- VZnSF5 (P-1, No. 2), (010) face, terminated by F (out of 3 F), with S beneath: r2SCAN electron work function 5.9 eV
- Ag2Pd3Pt, (001)-oriented film, slab thickness of about 8 Å, indexed in the ordered cell, Ag atoms nearest the surface replaced with Cd: r2SCAN electron work function 4.4 eV
- V5Ge3C (P6_3/mcm, No. 193), (10-10) face: r2SCAN electron work function 4.8 eV
- Au4Ti (I4/m, No. 87), (101) face, Au-terminated, with Au beneath: r2SCAN electron work function 5.0 eV
- Fe2ZrSi2 (I4/mmm, No. 139), (103) face, Fe-terminated, with Si beneath: r2SCAN electron work function 4.3 eV
- PbTe3 (P4/nmm), (100) surface, 11.2 Å film: HSE06 electron work function 4.4 eV
- Co3GaGe2 (P6/mmm), (0001) surface, ending in half a plane of Ge over Co3Ga: r2SCAN electron work function 4.9 eV
- ZnPbSe2, ultrathin sheet, bilayer, 0° twist, Se atop Se: LDA (remark: doubtful) electron work function 2.9 eV
- Sn6Nb6Y (P6/mmm, No. 191), (10-11) face: r2SCAN electron work function 4.3 eV
- HoPtIn (P-62m), (0001) surface, ending in Ho3Pt over Pt2In3: r2SCAN electron work function 3.1 eV
- SnPtY (Pnma, No. 62), (112) face: r2SCAN electron work function 4.0 eV
- Ni2ScB2C (I4/mmm, No. 139), (213) face, spin polarisation off: r2SCAN electron work function 4.1 eV
- Fe4GdB (P6/mmm, No. 191), (10-11) face, terminated by half a layer of Gd, with Fe beneath: r2SCAN electron work function 3.5 eV
- Al12Zn2CdNi3 (I4_1/amd, No. 141), (114) face, spin polarisation off: r2SCAN electron work function 4.4 eV
- NiHf (Pnma, No. 62), (101) face, spin polarisation off: r2SCAN electron work function 3.2 eV
- RhCa3C4 (C2/m, No. 12), (111) face: r2SCAN electron work function 2.8 eV